Simulation summary

1. BaMnSe$_2$ (space group P2$_1$/c), temp. 300 K: r2SCAN+rVV10 100 × F$_{cubic}$/F$_{harmonic}$ at classical thermal displacements 22, 100 × τ$_{4ph}$⁻¹/τ$_{total}$⁻¹ for heat-carrying modes 7, percent of lattice heat conduction due to interband phonon tunneling 9
2. NiIr$_3$Si$_2$ (space group P$\bar{4}$m2): DFT-r2SCAN g(E$_F$) 0.54 per eV per atom
3. BaIn$_3$Al (space group I4mm): DFT-r2SCAN lightness in the CIE L*a*b* color space 82, CIELAB a* 1, CIE 1976 b* coordinate -4, chroma in the CIE L*a*b* colour space 4
4. AlVSbO$_6$ (space group P4$_2$nm): r2SCAN+U and HSE06 optical permittivity ε$_{opt}$ 4.69, ionic dielectric constant ε$_{ion}$ 16.2, real part of the refractive index 2.17, birefringence 0.127, normal-incidence reflectivity from ε$_∞$ 0.136, electronic polarizability 11.9 Å³ per formula unit
5. CuIn3P2S2 (space group P-4m2): DFT-r2SCAN lattice thermal conductivity along the most conductive direction at 300 K (BTE, r2SCAN) 8.78 W/(m K)
6. Au$_2$(SeO$_3$)$_2$(SeO$_4$) (space group Cmc2$_1$), gold self-interstitial, assuming phase equilibrium with the bulk decomposition products: r2SCAN+rVV10 with HSE06 band edges (remark: further charges may be stable) formation energy (E$_F$ = E$_g$/2) 0.82 eV
7. Bi$_2$CuSbS$_5$ (space group Cmc2$_1$): DFT-r2SCAN energy separation between the two highest valence bands 0.06 eV
8. La$_6$SiGe$_2$Se$_3$ (space group P$\bar{1}$), tin on the germanium site, 1 in every 6 substituted: GAM (remark: doubtful: it includes the strain energy of another functional's geometry) substitution energy 0.48 eV
9. tetragonal TmFe4Al8 (space group I4/mmm, No. 139): DFT-r2SCAN mean Bader atomic volume of thulium 15.2 Å^3, mean Bader atomic volume of iron 20.5 Å^3, mean Bader atomic volume of aluminum 11.3 Å^3
10. NiCu (space group Cmmm): DFT-r2SCAN E$_{form}$ 0.09 eV/atom
11. SrMgIn$_2$Ga (space group I$\bar{4}$m2): DFT-r2SCAN Ga 4p electron count per atom (filled states) 2.5, Ga 4p-band center vs. E$_F$ (occupied states) -2.96 eV
12. Ba$_4$In$_6$O$_{13}$(130) surface (space group Iba2), top layer O, then InO, O and Ba: DFT-r2SCAN filled surface-state position with respect to the VB maximum 0.26 eV, directionally averaged tensile surface stress -0.4 N/m